DFT results

orthorhombic MgHg$_3$S$_2$Te$_2$ (Amm2) was studied in hybrid DFT (HSE06), where its cell volume equals 476.8 Å³ and its number of atoms in the cell equals 16. Within SevenNet-l3i5+D3(BJ) (machine-learned potential), rhombohedral K$_3$RbBeP$_2$ (R3m) is found to have a cell volume V (hexagonal axes, Z = 3) of 658.3 Å³. rhombohedral Ba$_2$YCu$_2$Si$_2$ (R-3m) was studied in rev-vdW-DF2, where its unit cell volume (hexagonal axes, Z = 3) equals 579.0 Å³ and its volume per atom equals 27.57 Å³. rhombohedral GeI$_2$ (germanium(II) iodide) (R-3m) was studied in r2SCAN+rVV10, where its unit-cell volume (hexagonal axes) equals 322.0 Å³, its number of formula units Z equals 3 and its volume per atom equals 35.78 Å³.